Formula	Symmetry	Theory	Result
Cu3AgCl4	I-42m	HSE	unit cell volume (Z = 2) 349.7 Å³
NbRhCu4	F-43m	r²SCAN	unit cell volume (Z = 4) 303.8 Å³; volume per atom 12.66 Å³
Ru-Co-Ni-Al compound Ru₂CoNiAl₄	Cmmm, orthorhombic	r²SCAN	unit-cell volume 198.8 Å³; number of formula units Z 2; volume per atom 12.42 Å³
Mg₃S₂Se	P3̄m1, trigonal	MACE-MPA-0 (machine-learned potential)	cell volume (Z = 1) 112.4 Å³